Calculations on Y6SbO12 (R-3) with r2SCAN yield a logarithmic volume derivative of the magnetic moment of 0.18 and a bulk modulus of elasticity of 160 GPa.
Calculations on YHf3Fe8 (R3m) with r2SCAN yield a magnetic moment of 1.20 Bohr magnetons per atom.
Calculations on valence-band holes in CaZnSbF (P4/nmm) with HSE06 + spin-orbit coupling yield a peak thermoelectric power factor per relaxation time at 300 K of 35 ×10¹⁰ W/(m K² s), a peak thermoelectric power factor per relaxation time at 600 K of 68 ×10¹⁰ W/(m K² s) and a peak thermoelectric power factor per relaxation time at 900 K of 97 ×10¹⁰ W/(m K² s).
Calculations on Cu2Te (C2/m) with r2SCAN, from the Fermi surface yield a mean plasma frequency of 3.17 eV.